Simulation summary

| Crystal | Space group | Theory | Volumetric mass density [g/cm^3] | Decomposition energy ΔE$_d$ (compound minus competing phases) [meV atom⁻¹] | Crystal binding energy relative to isolated atoms [eV atom⁻¹] | measured |
|---|---|---|---|---|---|---|
| monoclinic Na$_2$SiO$_3$ | C2/m | DFT-r2SCAN | 3.57 | 241 | 4.87 | Na2SiO3 (Cmc21): density = 2.614 g/cm³ |